Simulation summary

| formula | case | theory | lattice thermal conductivity [W/(m K)] | isotopically pure lattice thermal conductivity [W/(m K)] | lattice thermal conductivity in 100 nm grains [W/(m K)] | lattice thermal diffusivity [mm²/s] | isochoric heat capacity [MJ/(m³ K)] | heat capacity weighted anharmonic linewidth percent of frequency |
|---|---|---|---|---|---|---|---|---|
| melilite-type Ba$_2$CoSi$_2$O$_7$ | at T = 600 K | r2SCAN+U | 1.6 | 1.6 | 1.3 | 0.67 | 2.43 | 5.0 |